Computed values

| compound | symmetry | functional | net magnetic moment μ [μ_B/atom] |
|---|---|---|---|
| cesium hexafluoroplatinate(IV) (Cs2PtF6) | No. 164 | r2SCAN+rVV10 | 0.00 |
| Sc3CS2 | No. 166 | DFT (r2SCAN) | 0.00 |
| CsRbCuP | No. 38 | DFT (PBE) | 0.00 |
| zirconium dichloride (ZrCl2) | No. 187 | HSE06+D3 | 0.00 |
| Ni3GeBiS2 | No. 166 | DFT (r2SCAN) | 0.00 |
| KC6F | No. 187 | r2SCAN+rVV10 | 0.00 |
| Zr3Tc2Ga3B | No. 193 | DFT (r2SCAN) | 0.00 |
| FeNbV2O8 | No. 71 | r2SCAN+U | 0.00 |